Formula  Symmetry  Method  Remark  Total magnetic moment per formula unit [μB]
NbVIr2O8  Immm  SCAN  another spin order may be lower  0.69
KNiInCl6  P312  r²SCAN+U+rVV10  -  2.00
monoclinic Na$_{5}$Fe$_{4}$O$_{9}$  C2/m, No. 12  r²SCAN+U  -  1.00
tetragonal Cs$_{3}$Pd$_{2}$Hg$_{7}$  I4/mmm, No. 139  r²SCAN  -  0.00
half-Heusler titanium cobalt antimonide  -  GGA-PBEsol  -  0.00
monoclinic Th$_{2}$Mo$_{2}$C$_{3}$  C2/m, No. 12  r²SCAN  -  0.00
Li4BN2(N3)  Cmmm  HSE06  -  0.00
rhombohedral MoCo$_{3}$Ge$_{4}$  R3, No. 146  WC  another spin order may be lower  0.68